Computed values

Q: What does r2SCAN meta-GGA give for the Nd-Mg-Co compound Nd₄Mg₃Co₂ [P2/m] (remark: 4f moments left out; the magnetic order is undecided)?
A: The net moment per formula unit is 0.00 μB.

Q: What does r2SCAN meta-GGA give for the Ti-V-Ga compound Ti₃V₂Ga₆ [Pmmn]?
A: The net moment per formula unit is 0.00 μB.

Task: estimate the optB86b-vdW result for PbSn₂IF₅ [Cm].
Answer: net moment per formula unit 0.00 μB

Q: What does r2SCAN meta-GGA give for V2Os [I4/mmm]?
A: The net moment per formula unit is 0.00 μB.

Task: estimate the GGA-PBE result for potassium azide [R3̄m].
Answer: net moment per formula unit 0.00 μB

Q: What does r2SCAN meta-GGA give for terbium iron oxide (Tb₄Fe₂O₉) [P2₁/c] (remark: 4f moments left out)?
A: The net moment per formula unit is 0.00 μB.

Task: estimate the r2SCAN meta-GGA result for the Hf-V-Mn compound Hf₄V₃Mn₅ [Amm2].
Answer: net moment per formula unit 4.51 μB

Q: What does r2SCAN meta-GGA give for barium scandium iron oxide (Ba₂ScFeO₆) [Fm3̄m] (remark: other calculations of this phase find no net moment)?
A: The net moment per formula unit is 3.00 μB.

Q: What does r²SCAN+rVV10 give for Cu3Sb2 [P4/nmm]?
A: The net moment per formula unit is 0.00 μB.

Task: estimate the r2SCAN meta-GGA result for lanthanum copper oxysulfide [P4/nmm].
Answer: net moment per formula unit 0.00 μB

Task: estimate the r²SCAN+U result for Ca3AcTi4O12 [Pm].
Answer: net moment per formula unit 1.0 μB

Q: What does r2SCAN meta-GGA give for beta-strontium cyanamide?
A: The net moment per formula unit is 0.00 μB.